DFT (r2SCAN) gives orthorhombic W$_{13}$Ta$_{3}$ in Amm2, orthorhombic a mean interband ε2 from 800 to 2500 nm of 29.
DFT (r2SCAN) predicts that hexagonal FeHfGe in P$\bar{6}$2m, hexagonal has a rms displacement at 298 K (Hf, c) of 0.063 Å, a rms displacement at 298 K (Hf, perpendicular to c) of 0.065 Å, a rms displacement at 298 K (Fe, c) of 0.083 Å, a rms displacement at 298 K (Fe, perpendicular to c) of 0.067 Å, a rms displacement at 298 K (Ge, c) of 0.064 Å and a rms displacement at 298 K (Ge, perpendicular to c) of 0.068 Å.
DFT (r2SCAN) gives the (102) surface plane of tetragonal GaIr$_{2}$CaSi in P4/nmm, tetragonal a surface energy of 1.6 J/m2.
DFT (r2SCAN) predicts that monoclinic ScCeO$_{3}$Cl in C2/m, monoclinic has a hole mass (along b) of 1.4 m_e, a hole mass (at 3° from the normal to the ab plane) of 2.2 m_e and a hole mass (at 3° from a) of 4.2 m_e.
DFT (r2SCAN) predicts that orthorhombic ZnAg in Cmmm, orthorhombic has a plasma frequency of 9.07 eV, a rms Fermi velocity of 14.3 ×10⁵ m/s, a resistivity times mean free path of 8.73 ×10⁻¹⁶ Ω m², a lowest plasma frequency of 8.92 eV, a highest plasma frequency of 9.22 eV and a resistivity times mean free path along best axis of 8.56 ×10⁻¹⁶ Ω m².
DFT (LDA) gives CaAuH3 in R3m a formation energy of -0.4 eV/atom.
r2SCAN+rVV10 gives rhombohedral InAgSe$_{2}$ in R3m, rhombohedral a field gradient Vzz (Ag) of 10.4 ×10²¹ V/m², a field gradient's asymmetry (Ag) of 0.00, a field gradient Vzz (In) of -10.7 ×10²¹ V/m², a field gradient's asymmetry (In) of 0.00, a quadrupole coupling size (In) of 200 MHz and a highest NQR line (In) of 33.3 MHz.
r2SCAN+U predicts that monoclinic RuNi$_{2}$Li$_{3}$O$_{6}$ in C2/m, monoclinic has a quadrupole coupling size (Ru) of 17.0 MHz and a highest NQR line (Ru) of 4.80 MHz.
r2SCAN shifted to the HSE06 gap+SOC predicts that Li6Po2Se in I4/mmm has a calculated onset above band gap of 0.23 eV, an onset of direct absorption at 10 per μm of 3.53 eV, a direct absorption at 589 nm of 0.00 per μm and an efficiency of an ideal solar cell 0.5 μm thick by direct absorption of 14.2 %.
r2SCAN+SOC gives monoclinic C$_{8}$H$_{12}$CdN$_{8}$O$_{4}$ in P2$_{1}$/c, monoclinic a valence spin splitting of 0.00 meV, a valence spin splitting coefficient α of 0.00 eV Å, a conduction spin splitting of 0.00 meV and a conduction spin splitting coefficient α of 0.00 eV Å.
DFT (r2SCAN) gives orthorhombic Au$_{2}$Pt$_{2}$Ca$_{7}$ in Imm2, orthorhombic a colour CIELAB (L*) of 85, a colour CIELAB (a*) of -3, a colour CIELAB (b*) of 17 and a colour CIELAB (C*) of 17.
DFT (r2SCAN) predicts that orthorhombic Ga$_{2}$CoIO$_{8}$ in Cmmm, orthorhombic has a calculated least direct gap with spin-orbit coupling of 0.98 eV.